Simulation summary

Co3Ag(11-20) (P-6m2), 7.7 Å thick film; WC; net magnetization 1.25 μB per atom
Au7Al (I4/mmm); EAM (force field); C44 39.07 GPa; Poisson's ratio (Hill) 0.416; isotropic aggregate VP 3.275 km/s; polycrystalline shear wave velocity 1.239 km/s; Debye characteristic temperature from elastic data 162.8 K
BaAg2GeS4 (I222); DFT (r2SCAN) (remark: signs depend on the cell's orientation); piezoelectric matrix element e14 (stress-charge form) 0.07 C/m²; piezoelectric matrix element e25 (stress-charge form) -0.16 C/m²; piezoelectric matrix element e36 (stress-charge form) 0.06 C/m²
barium hydride chloride (001)/copper gallium sulfide (110) heterojunction; r2SCAN+rVV10 with HSE06 band edges; ΔEv (BaHCl relative to CuGaS2) -1.23 eV; ΔEc (BaHCl relative to CuGaS2) 1.02 eV
Sc3O2F5 (Pnma), temp. 600 K; DFT (r2SCAN); cutoff frequency for 50% of the phonon heat transport in 100 nm grains 103 cm-1; cutoff frequency for 90% of the phonon heat transport in 100 nm grains 316 cm-1
Ce2MnO2Te2 (C2/m); DFT (r2SCAN); E above hull 44 meV per atom; atomisation energy per atom 5.48 eV atom⁻¹; mass density 6.62 g cm⁻³; formation enthalpy with spin-orbit coupling -2.418 eV atom⁻¹
CuAl(SO4)2Cl·14H2O (P-1); r2SCAN+U+rVV10; θCW -0.050 K
Mg8Pd2In (C2/m); DFT (r2SCAN); unscreened intraband plasma energy 5.34 eV; minimum Drude plasma frequency over polarization directions 4.98 eV; energy of the lowest-lying plasmon 10.23 eV; −ε1/ε2 at 633 nm 1.7; solar absorptance of an opaque sample 18 %; VLT (10 nm film) 25 %